HfIn [P4/mmm]
functional: r²SCAN
energy above the ground-state hull: 0.0 meV per atom
cohesive energy (E_coh): 4.64 eV/atom
Fermi-level density of states: 0.53 per eV per atom
unrenormalized Sommerfeld coefficient γ_0: 2.52 mJ/(mol K²)
mass per unit volume: 11.41 g/cm3
ΔH_f (incl. SOC): -0.259 eV/atom